* RuSr2H6 (Fm-3m): r²SCAN centre of the most intense infrared absorption band 1498 1/cm, IR intensity of the most intense mode 4900 km/mol, summed IR intensity ΣI_IR 5778 km/mol, highest longitudinal-optic (LO) polar mode frequency 1561 1/cm
* β-Zr2N2S: r²SCAN centre of the most intense infrared absorption band 500 1/cm, IR intensity of the most intense mode 5389 km/mol, summed IR intensity ΣI_IR 8330 km/mol, highest longitudinal-optic (LO) polar mode frequency 694 1/cm
* BaSiSe3 (C2/m): r2SCAN+rVV10 and r2SCAN centre of the most intense infrared absorption band 405 1/cm, IR intensity of the most intense mode 535 km/mol, summed IR intensity ΣI_IR 1303 km/mol, highest longitudinal-optic (LO) polar mode frequency 498 1/cm
* FeMg3Si2O8 (Pmc21): r2SCAN+U and HSE06 centre of the most intense infrared absorption band 860 1/cm, IR intensity of the most intense mode 1479 km/mol, summed IR intensity ΣI_IR 8628 km/mol, highest longitudinal-optic (LO) polar mode frequency 1068 1/cm
* MgCdTe2 (Cm): r2SCAN+rVV10 and r2SCAN centre of the most intense infrared absorption band 255 1/cm, IR intensity of the most intense mode 139 km/mol, summed IR intensity ΣI_IR 762 km/mol, highest longitudinal-optic (LO) polar mode frequency 279 1/cm
* Mg3Si9B36C (R3m): r²SCAN centre of the most intense infrared absorption band 126 1/cm, IR intensity of the most intense mode 1490 km/mol, summed IR intensity ΣI_IR 9286 km/mol, highest longitudinal-optic (LO) polar mode frequency 1092 1/cm
* rubidium tetratitanate (Rb2Ti4O9) (C2/m): r²SCAN centre of the most intense infrared absorption band 415 1/cm, IR intensity of the most intense mode 4449 km/mol, summed IR intensity ΣI_IR 18903 km/mol, highest longitudinal-optic (LO) polar mode frequency 941 1/cm
* Cu4O(SeO3)3 (P-1): r2SCAN and HSE06 centre of the most intense infrared absorption band 631 1/cm, IR intensity of the most intense mode 1213 km/mol, summed IR intensity ΣI_IR 7474 km/mol, highest longitudinal-optic (LO) polar mode frequency 836 1/cm
* La2NiSnO6 (P21/c): r2SCAN+U and HSE06 centre of the most intense infrared absorption band 357 1/cm, IR intensity of the most intense mode 1444 km/mol, summed IR intensity ΣI_IR 7965 km/mol, highest longitudinal-optic (LO) polar mode frequency 642 1/cm
* cubic caesium silver bismuth chloride: r2SCAN+rVV10 and r2SCAN centre of the most intense infrared absorption band 212 1/cm, IR intensity of the most intense mode 1504 km/mol, summed IR intensity ΣI_IR 1946 km/mol, highest longitudinal-optic (LO) polar mode frequency 262 1/cm
* yttrium trichloride (YCl3) (C2/m): r2SCAN+rVV10 and r2SCAN centre of the most intense infrared absorption band 234 1/cm, IR intensity of the most intense mode 213 km/mol, summed IR intensity ΣI_IR 776 km/mol, highest longitudinal-optic (LO) polar mode frequency 311 1/cm
* RhAuS2 (R-3m): r²SCAN centre of the most intense infrared absorption band 384 1/cm, IR intensity of the most intense mode 12.6 km/mol, summed IR intensity ΣI_IR 31.7 km/mol, highest longitudinal-optic (LO) polar mode frequency 412 1/cm
* Zn4B6O12S (I-43m): r²SCAN centre of the most intense infrared absorption band 882 1/cm, IR intensity of the most intense mode 12794 km/mol, summed IR intensity ΣI_IR 20296 km/mol, highest longitudinal-optic (LO) polar mode frequency 1150 1/cm
* rock-salt caesium bromide: r2SCAN+rVV10 and r2SCAN centre of the most intense infrared absorption band 81 1/cm, IR intensity of the most intense mode 86.2 km/mol, summed IR intensity ΣI_IR 86.2 km/mol, highest longitudinal-optic (LO) polar mode frequency 113 1/cm; vs observed: CsBr (Pm-3m): zone-centre LO phonon 112 cm⁻¹ (infrared reflectivity oscillator fit)
* NaInTe2 (I4/mcm): r2SCAN+rVV10 and r2SCAN centre of the most intense infrared absorption band 90 1/cm, IR intensity of the most intense mode 283 km/mol, summed IR intensity ΣI_IR 724 km/mol, highest longitudinal-optic (LO) polar mode frequency 183 1/cm
* TiZnSiO5 (Cc): r²SCAN centre of the most intense infrared absorption band 873 1/cm, IR intensity of the most intense mode 971 km/mol, summed IR intensity ΣI_IR 9483 km/mol, highest longitudinal-optic (LO) polar mode frequency 1067 1/cm
* Cs2GeF6 (Fm-3m): r²SCAN centre of the most intense infrared absorption band 587 1/cm, IR intensity of the most intense mode 736 km/mol, summed IR intensity ΣI_IR 1415 km/mol, highest longitudinal-optic (LO) polar mode frequency 618 1/cm
* MnPd2O6 (P-31m): r2SCAN+rVV10 and HSE06 centre of the most intense infrared absorption band 503 1/cm, IR intensity of the most intense mode 4755 km/mol, summed IR intensity ΣI_IR 7210 km/mol, highest longitudinal-optic (LO) polar mode frequency 660 1/cm
* Ti2CaSrGe2O10 (P21): r²SCAN centre of the most intense infrared absorption band 274 1/cm, IR intensity of the most intense mode 2079 km/mol, summed IR intensity ΣI_IR 20737 km/mol, highest longitudinal-optic (LO) polar mode frequency 886 1/cm
* NaYPO4F (C2/m): r²SCAN centre of the most intense infrared absorption band 984 1/cm, IR intensity of the most intense mode 1099 km/mol, summed IR intensity ΣI_IR 5079 km/mol, highest longitudinal-optic (LO) polar mode frequency 1177 1/cm
* KSbF4 (Pmmn): r²SCAN centre of the most intense infrared absorption band 241 1/cm, IR intensity of the most intense mode 151 km/mol, summed IR intensity ΣI_IR 1685 km/mol, highest longitudinal-optic (LO) polar mode frequency 569 1/cm
* CoGeTeO6 (P-31c): r2SCAN+U and HSE06 centre of the most intense infrared absorption band 546 1/cm, IR intensity of the most intense mode 2140 km/mol, summed IR intensity ΣI_IR 5704 km/mol, highest longitudinal-optic (LO) polar mode frequency 752 1/cm
* Ga3Cs (I-4m2): r²SCAN centre of the most intense infrared absorption band 139 1/cm, IR intensity of the most intense mode 72.9 km/mol, summed IR intensity ΣI_IR 296 km/mol, highest longitudinal-optic (LO) polar mode frequency 249 1/cm
* Co3VSe2S2 (Cmm2): r2SCAN and HSE06 centre of the most intense infrared absorption band 424 1/cm, IR intensity of the most intense mode 64.8 km/mol, summed IR intensity ΣI_IR 277 km/mol, highest longitudinal-optic (LO) polar mode frequency 426 1/cm